Calculated properties

Calculations on MgHgSn2P4 [I-4] with PET-OMAD-S (machine-learned potential) yield a volume of the conventional unit cell of 397.4 Å³ and a number of formula units Z of 2.
With DFT-r2SCAN, we obtain for CaNi2O4 [I4_1/a] a volume of the conventional unit cell (Z = 4) of 315.9 Å³ and a volume per atom of 11.28 Å³.
With rigid-ion Morse (force field), we obtain for MgSi2O5 [Cmcm] (remark: doubtful: it relaxed to a cell whose proportions differ from the given one's by over 8%) a volume of the conventional unit cell (Z = 4) of 322.0 Å³.
With DFT-PBEsol, we obtain for Pt a volume of the conventional unit cell (4 atoms) of 60.09 Å³.
Calculations on SrCO3 [R3m] with PBEsol+D3(BJ) yield a volume of the conventional unit cell (hexagonal axes) of 180.4 Å³ and a number of formula units Z of 3.
Calculations on Y2ScRu [Pnma] with DFT-r2SCAN yield a volume of the conventional unit cell (Z = 4) of 401.1 Å³.
Calculations on Ir3PtSi4 [P4/mmm] with DFT-PBEsol yield a volume of the conventional unit cell (8 atoms) of 106.7 Å³ and a volume per atom of 13.33 Å³.
Calculations on ordered Ta0.75Nb0.25P2 [P1] with DFT-r2SCAN yield a volume of the conventional unit cell of 191.6 Å³ and a number of atoms in the cell of 12.
With r2SCAN+D4, we obtain for Sb2Te3 [Pmm2] a volume of the conventional unit cell of 310.4 Å³ and a number of formula units Z of 2.
Calculations on In3GaBNP4 [Cm] with PET-MAD-S 1.6 (machine-learned potential) yield a volume of the conventional unit cell (20 atoms) of 382.4 Å³.
Calculations on Sr4SiGeO8 [F222] with DFT-r2SCAN yield a volume of the conventional unit cell of 876.9 Å³ and a number of formula units Z of 4.
With DFT-r2SCAN, we obtain for HoSF [P4/nmm] a volume of the conventional unit cell of 94.92 Å³ and a number of formula units Z of 2.